r2SCAN predicts that CrMo$_8$ in #139 has a formation energy relative to the convex hull of 63 meV per atom, an atomisation energy per atom of 5.33 eV/atom, a density of states at the Fermi energy of 0.45 per eV per atom, a bare Sommerfeld coefficient of 9.63 mJ/(mol K²) and a density of 9.90 g cm⁻³.
r2SCAN gives Ag$_6$GaZn$_5$ in #65 a formation energy relative to the convex hull of 34 meV per atom, an atomisation energy per atom of 2.30 eV/atom, a density of states at the Fermi energy of 0.23 per eV per atom, a bare Sommerfeld coefficient of 6.5 mJ/(mol K²) and a density of 9.23 g cm⁻³.